Simulation summary

MoReSe4 in P-6m2 / PBE+D3(BJ) / unit cell volume (Z = 1) 116.0 Å³
GeSnO3 in Amm2 / PBEsol / unit cell volume (10 atoms) 132.4 Å³
Sn4SeTe3 in P2/c / PBEsol / unit cell volume (16 atoms) 477.1 Å³ / volume per atom 29.82 Å³
Cu2ZnSnO4 in P-3m1 / SevenNet-l3i5 (machine-learned potential) / unit cell volume (Z = 1) 109.5 Å³ / volume per atom 13.69 Å³
Ga2ZrO3 in P2_1/m / r2SCAN / unit cell volume (12 atoms) 173.6 Å³
Bi2O2Te in I4/mmm / N12 / unit cell volume 199.0 Å³ / number of atoms in the cell 10
ZnTe in Pm-3m / r2SCAN+rVV10 / unit cell volume 44.74 Å³ / number of atoms in the cell 2 / volume per atom 22.37 Å³
RbTlCl4 in I4_1/a / r2SCAN+rVV10 / unit cell volume (Z = 4) 762.0 Å³